First-principles data

rhombohedral In1 O3 Sc1 (space group R3m) by MACE-MPA-0 (machine-learned potential) → unit cell volume (hexagonal axes, 15 atoms) 198.3 Å³, volume per atom 13.22 Å³
tetragonal Mo2 O8 Pb1 Sr1 (space group I$\bar{4}$) by r2SCAN+rVV10 → unit cell volume (24 atoms) 349.0 Å³
tetragonal Li1 O2 Tl1 (space group I4$_{1}$/amd) by r²SCAN → unit cell volume (Z = 4) 191.0 Å³
hexagonal ruthenium monoboride (RuB) (space group P6$_{3}$/mmc) by PET-OMat-S (machine-learned potential) → unit cell volume (Z = 2) 41.03 Å³
tetragonal La1 Pb2 Sn1 (space group P4/mmm) by LDA → unit cell volume (Z = 1) 109.7 Å³
hexagonal C2 Sb1 Si1 Zr4 (space group P$\bar{6}$m2) by GGA-PBEsol → unit cell volume 132.8 Å³, number of formula units Z 1
berthierite (FeSb$_{2}$S$_{4}$) (space group Pnma) by RPBE → unit cell volume 746.8 Å³, number of formula units Z 4
MgCdY6Sn4 (space group P4/mmm) by r²SCAN → unit cell volume (12 atoms) 321.3 Å³, volume per atom 26.78 Å³
RbNbSe2 (space group P63/mmc) by r2SCAN+rVV10 → unit cell volume 189.8 Å³, number of formula units Z 2, volume per atom 23.73 Å³
tetragonal Ni1 Pr4 Sb4 (space group P$\bar{4}$m2) by r²SCAN → unit cell volume (9 atoms) 271.8 Å³
vacancy-ordered double perovskite Cs2SnBr6 (space group Fm-3m) by vdW-DF3-opt2 → unit cell volume 1245 Å³, number of atoms in the cell 36
tetragonal strontium gallium tantalate (Sr$_{2}$GaTaO$_{6}$) (space group I4/m) by GGA-PBEsol → unit cell volume 244.4 Å³, number of formula units Z 2, volume per atom 12.22 Å³
rhombohedral Te2 Tl1 Y1 (space group R$\bar{3}$m) by r2SCAN+rVV10 → unit cell volume (hexagonal axes) 411.1 Å³, number of atoms in the cell 12, volume per atom 34.26 Å³
tetragonal Ag1 Ba2 In3 Pt4 (space group P$\bar{4}$m2) by r²SCAN → unit cell volume 241.3 Å³, number of atoms in the cell 10, volume per atom 24.13 Å³
CoNiPd2 (space group Pmm2) by r²SCAN (remark: doubtful: it relaxed to a cell whose proportions differ from the given one's by over 8%) → unit cell volume 104.3 Å³, number of atoms in the cell 8
orthorhombic Ge1 Hf2 Nb3 Si2 V1 (space group Amm2) by SevenNet-l3i5 (machine-learned potential) → unit cell volume (18 atoms) 309.6 Å³